DFT results

According to r2SCAN, Ba3NbF10 (space group Cmcm) has a mean electron effective mass of 10.00 electron masses. At the r²SCAN+U+rVV10 level, chromium tetrafluoride (space group P21/c) shows a mean electron effective mass of 5.60 electron masses. At the HSE06 + spin-orbit coupling level, enargite-type Cu3SbS4 shows a mean electron effective mass of 0.14 electron masses. According to r²SCAN+rVV10, C12H14ClN5O2S (space group P-1) has a mean electron effective mass of 3.20 electron masses. At the LDA level, Sr2ZnSe2F2 (space group P-4m2) shows a mean electron effective mass of 0.26 electron masses. According to r2SCAN, Ba3Sn2O7 (space group Cmmm) has a mean electron effective mass of 0.32 electron masses. At the r2SCAN level, KBaRhH6 (space group F-43m) shows a mean electron effective mass of 0.76 electron masses. According to PBEsol, LiSr2AuO4 (space group P4/mmm) (under biaxial strain of +2% in the (001) plane, other dimensions fixed) has a mean electron effective mass of 0.99 electron masses.